r²SCAN+rVV10 run on CaRu2SiAs (P4/nmm) finished: formation enthalpy = -0.78 eV/atom
GGA-PBEsol run on LaLuS2 (P4/mmm) finished: mass per unit volume = 7.190 g/cm³, mean distance to the closest neighbouring atom = 2.792 Å, mean separation ⟨d⟩ between lanthanum and its 6 closest neighbors = 2.795 Å, mean separation ⟨d⟩ between lutetium and its 6 closest neighbors = 2.795 Å
SevenNet-0+D3(BJ) (machine-learned potential) run on Mg2H2O3 (P-3m1), two-dimensional crystal, layer count 1 finished: energy of cleavage = 0.42 J m⁻²
r²SCAN run on zinc-blende BAs (1 1 0) surface finished: specific surface energy = 1.60 J m⁻²